First-principles data

At the r²SCAN level, Bi(IO3)3 (P2_1/c) shows an electrons per atom (filled shells, Bi 6s) of 1.9, a band centre from the valence band top (filled shells, Bi 6s) of -7.73 eV, an electrons per atom (filled shells, Bi 6p) of 1.2, a band centre from the valence band top (filled shells, Bi 6p) of -3.97 eV, an electrons per atom (filled shells, I 5p) of 2.2 and a band centre from the valence band top (filled shells, I 5p) of -5.06 eV.
At the r²SCAN level, La3Pd2Ge3 (Cmcm) shows an electrons per atom (filled shells, Ge 4s) of 1.4, a band centre from the Fermi level (filled shells, Ge 4s) of -8.28 eV, an electrons per atom (filled shells, Ge 4p) of 3.0 and a band centre from the Fermi level (filled shells, Ge 4p) of -2.10 eV.
At the r²SCAN level, La2RhIn (Cmcm) shows an electrons per atom (filled shells, In 5s) of 1.2, a band centre from the Fermi level (filled shells, In 5s) of -5.30 eV, an electrons per atom (filled shells, In 5p) of 2.0 and a band centre from the Fermi level (filled shells, In 5p) of -1.54 eV.
At the r²SCAN+rVV10 level, Ta3TeI7 (P3m1) shows an electrons per atom (filled shells, I 5p) of 5.1 and a band centre from the valence band top (filled shells, I 5p) of -3.23 eV.
At the r²SCAN+rVV10 level, La3CoBi (I4/mcm) shows an electrons per atom (filled shells, Bi 6s) of 1.7, a band centre from the Fermi level (filled shells, Bi 6s) of -10.96 eV, an electrons per atom (filled shells, Bi 6p) of 3.7 and a band centre from the Fermi level (filled shells, Bi 6p) of -2.56 eV.
At the r²SCAN level, Ca4Cu5Ge3 (Cm) shows an electrons per atom (filled shells, Cu 3d) of 9.8, a band centre from the Fermi level (filled shells, Cu 3d) of -3.12 eV, an electrons per atom (filled shells, Ge 4s) of 1.6, a band centre from the Fermi level (filled shells, Ge 4s) of -8.68 eV, an electrons per atom (filled shells, Ge 4p) of 3.8 and a band centre from the Fermi level (filled shells, Ge 4p) of -2.71 eV.
According to r²SCAN, BaCuSn2S4 (Cmcm) has an electrons per atom (filled shells, Ba 5p) of 6.0, a band centre from the Fermi level (filled shells, Ba 5p) of -13.35 eV, an electrons per atom (filled shells, Cu 3d) of 9.7, a band centre from the Fermi level (filled shells, Cu 3d) of -2.19 eV, an electrons per atom (filled shells, Sn 5s) of 1.7 and a band centre from the Fermi level (filled shells, Sn 5s) of -5.90 eV.
According to r²SCAN, Ba3(SeO3)2Br2 (C2/c) has an electrons per atom (filled shells, Ba 5p) of 5.9, a band centre from the valence band top (filled shells, Ba 5p) of -10.82 eV, an electrons per atom (filled shells, Se 4p) of 2.1, a band centre from the valence band top (filled shells, Se 4p) of -4.61 eV, an electrons per atom (filled shells, Br 4p) of 5.8 and a band centre from the valence band top (filled shells, Br 4p) of -1.30 eV.
According to r²SCAN, Pd12CuSn3 (P4/mmm) has an electrons per atom (filled shells, Pd 4d) of 9.4, a band centre from the Fermi level (filled shells, Pd 4d) of -2.69 eV, an electrons per atom (filled shells, Cu 3d) of 9.8, a band centre from the Fermi level (filled shells, Cu 3d) of -2.01 eV, an electrons per atom (filled shells, Sn 5s) of 1.4 and a band centre from the Fermi level (filled shells, Sn 5s) of -7.71 eV.
At the r²SCAN level, YScAu2Ga2 (P-3m1) shows an electrons per atom (filled shells, Ga 4s) of 1.3, a band centre from the Fermi level (filled shells, Ga 4s) of -6.91 eV, an electrons per atom (filled shells, Ga 4p) of 2.7 and a band centre from the Fermi level (filled shells, Ga 4p) of -2.86 eV.
According to r²SCAN, ZnPaF6 (Fm-3m) has an electrons per atom (filled shells, Zn 3d) of 9.9, a band centre from the valence band top (filled shells, Zn 3d) of -6.77 eV, an electrons per atom (filled shells, Pa 6d) of 1.1, a band centre from the valence band top (filled shells, Pa 6d) of -7.18 eV, an electrons per atom (filled shells, Pa 5f) of 1.7 and a band centre from the valence band top (filled shells, Pa 5f) of -2.43 eV.
According to r²SCAN+U+rVV10, Fe2(C2O4)(HPO4)2·4H2O (P2_1/c) has an electrons per atom (filled shells, Fe 3d) of 5.6, a band centre from the valence band top (filled shells, Fe 3d) of -5.52 eV, an electrons per atom (filled shells, H 1s) of 0.4, a band centre from the valence band top (filled shells, H 1s) of -6.73 eV, an electrons per atom (filled shells, C 2p) of 1.8 and a band centre from the valence band top (filled shells, C 2p) of -6.41 eV.
According to r²SCAN+rVV10, FrK2TaTe4 (I-42m) has an electrons per atom (filled shells, K 3p) of 6.0, a band centre from the valence band top (filled shells, K 3p) of -13.91 eV, an electrons per atom (filled shells, Ta 5d) of 3.7, a band centre from the valence band top (filled shells, Ta 5d) of -1.89 eV, an electrons per atom (filled shells, Te 5s) of 1.8 and a band centre from the valence band top (filled shells, Te 5s) of -10.01 eV.
At the r²SCAN level, Y3O2F5 (Pnma) shows an electrons per atom (filled shells, Y 4d) of 1.0, a band centre from the valence band top (filled shells, Y 4d) of -2.87 eV, an electrons per atom (filled shells, O 2p) of 4.9, a band centre from the valence band top (filled shells, O 2p) of -0.96 eV, an electrons per atom (filled shells, F 2p) of 5.6 and a band centre from the valence band top (filled shells, F 2p) of -3.53 eV.
At the r²SCAN level, La2MnZnN (P4/mmm) shows an electrons per atom (filled shells, Zn 3d) of 9.9, a band centre from the Fermi level (filled shells, Zn 3d) of -7.23 eV, an electrons per atom (filled shells, N 2p) of 4.1 and a band centre from the Fermi level (filled shells, N 2p) of -4.01 eV.
At the r²SCAN+rVV10 level, AuSn3P (P2_1/m) shows an electrons per atom (filled shells, P 3p) of 3.6 and a band centre from the Fermi level (filled shells, P 3p) of -3.36 eV.
At the r²SCAN+rVV10 level, K3Ag2CdCl9 (P-3m1) shows an electrons per atom (filled shells, Cl 3p) of 5.6 and a band centre from the Fermi level (filled shells, Cl 3p) of -2.42 eV.
At the r²SCAN level, La2Mg12Pt7 (P-6) shows an electrons per atom (filled shells, La 5d) of 2.3, a band centre from the Fermi level (filled shells, La 5d) of -2.62 eV, an electrons per atom (filled shells, La 4f) of 0.2, a band centre from the Fermi level (filled shells, La 4f) of -2.20 eV, an electrons per atom (filled shells, Pt 5d) of 9.4 and a band centre from the Fermi level (filled shells, Pt 5d) of -3.36 eV.
According to r²SCAN, CrFe2As6 (P2/m) has an electrons per atom (filled shells, Cr 3d) of 5.0, a band centre from the Fermi level (filled shells, Cr 3d) of -1.89 eV, an electrons per atom (filled shells, Fe 3d) of 7.0, a band centre from the Fermi level (filled shells, Fe 3d) of -1.74 eV, an electrons per atom (filled shells, As 4s) of 1.7 and a band centre from the Fermi level (filled shells, As 4s) of -10.97 eV.
According to r²SCAN, CaYSc2S4 (P2/m) has an electrons per atom (filled shells, Y 4d) of 2.2, an electrons per atom (filled shells, Sc 3d) of 1.9, a band centre from the Fermi level (filled shells, Sc 3d) of -3.49 eV, an electrons per atom (filled shells, S 3p) of 4.9 and a band centre from the Fermi level (filled shells, S 3p) of -5.38 eV.
According to r²SCAN, Sr3Cu3Zn (Cmcm) has an electrons per atom (filled shells, Cu 3d) of 9.9, a band centre from the Fermi level (filled shells, Cu 3d) of -2.94 eV, an electrons per atom (filled shells, Zn 3d) of 10 and a band centre from the Fermi level (filled shells, Zn 3d) of -7.28 eV.
According to r²SCAN, Mg2Rh4InGe (P4/mmm) has an electrons per atom (filled shells, Rh 4d) of 8.6, a band centre from the Fermi level (filled shells, Rh 4d) of -2.49 eV, an electrons per atom (filled shells, In 5s) of 1.2, a band centre from the Fermi level (filled shells, In 5s) of -6.77 eV, an electrons per atom (filled shells, In 5p) of 2.4 and a band centre from the Fermi level (filled shells, In 5p) of -3.61 eV.
According to r²SCAN, tinaksite (K2NaCa2TiSi7O19(OH)) has an electrons per atom (filled shells, Si 3p) of 0.9, a band centre from the valence band top (filled shells, Si 3p) of -4.43 eV, an electrons per atom (filled shells, O 2p) of 5.2 and a band centre from the valence band top (filled shells, O 2p) of -2.50 eV.
According to r²SCAN, NaBaPdH3 (P6_3/mmc) has an electrons per atom (filled shells, Ba 5p) of 6.0, a band centre from the valence band top (filled shells, Ba 5p) of -13.10 eV, an electrons per atom (filled shells, Pd 4d) of 9.6, a band centre from the valence band top (filled shells, Pd 4d) of -2.26 eV, an electrons per atom (filled shells, H 1s) of 1.5 and a band centre from the valence band top (filled shells, H 1s) of -3.57 eV.
At the r²SCAN+rVV10 level, Ba2AuHfSe5 (Cmc2_1) shows an electrons per atom (filled shells, Ba 5p) of 6.0, a band centre from the Fermi level (filled shells, Ba 5p) of -12.77 eV, an electrons per atom (filled shells, Au 5d) of 9.5, a band centre from the Fermi level (filled shells, Au 5d) of -3.81 eV, an electrons per atom (filled shells, Hf 5d) of 2.6 and an electrons per atom (filled shells, Se 4p) of 4.9.
At the r²SCAN level, La3CuO2Se3 (Pnma) shows an electrons per atom (filled shells, O 2p) of 4.7, a band centre from the valence band top (filled shells, O 2p) of -3.72 eV, an electrons per atom (filled shells, Se 4p) of 4.7 and a band centre from the valence band top (filled shells, Se 4p) of -2.87 eV.
According to r²SCAN, SrCaBiF2 (I4mm) has an electrons per atom (filled shells, Bi 6s) of 1.9, a band centre from the Fermi level (filled shells, Bi 6s) of -10.52 eV, an electrons per atom (filled shells, Bi 6p) of 4.4, a band centre from the Fermi level (filled shells, Bi 6p) of -1.89 eV, an electrons per atom (filled shells, F 2p) of 5.8 and a band centre from the Fermi level (filled shells, F 2p) of -7.13 eV.
At the r²SCAN level, Zn2(PO4)F (C2/c) shows an electrons per atom (filled shells, Zn 3d) of 10, a band centre from the valence band top (filled shells, Zn 3d) of -4.01 eV, an electrons per atom (filled shells, P 3p) of 1.0, a band centre from the valence band top (filled shells, P 3p) of -5.48 eV, an electrons per atom (filled shells, O 2p) of 5.2 and a band centre from the valence band top (filled shells, O 2p) of -3.31 eV.
According to r²SCAN, In6MoO12 (R-3) has an electrons per atom (filled shells, O 2p) of 4.9 and a band centre from the valence band top (filled shells, O 2p) of -1.98 eV.
According to r²SCAN+U, LiMnGeO4 (Imma) has an electrons per atom (filled shells, Mn 3d) of 4.9, a band centre from the valence band top (filled shells, Mn 3d) of -4.06 eV, an electrons per atom (filled shells, Ge 4s) of 0.6, a band centre from the valence band top (filled shells, Ge 4s) of -8.55 eV, an electrons per atom (filled shells, Ge 4p) of 0.9 and a band centre from the valence band top (filled shells, Ge 4p) of -5.72 eV.
According to r²SCAN+rVV10, K3AuCl6 (P21/c) has an electrons per atom (filled shells, K 3p) of 6.0, a band centre from the valence band top (filled shells, K 3p) of -11.48 eV, an electrons per atom (filled shells, Au 5d) of 9.0, a band centre from the valence band top (filled shells, Au 5d) of -3.68 eV, an electrons per atom (filled shells, Cl 3p) of 5.6 and a band centre from the valence band top (filled shells, Cl 3p) of -1.44 eV.
According to r²SCAN, CaAu8Sb3 (P1) has an electrons per atom (filled shells, Au 5d) of 9.7, a band centre from the Fermi level (filled shells, Au 5d) of -4.61 eV, an electrons per atom (filled shells, Sb 5s) of 1.9, a band centre from the Fermi level (filled shells, Sb 5s) of -9.20 eV, an electrons per atom (filled shells, Sb 5p) of 3.4 and a band centre from the Fermi level (filled shells, Sb 5p) of -3.65 eV.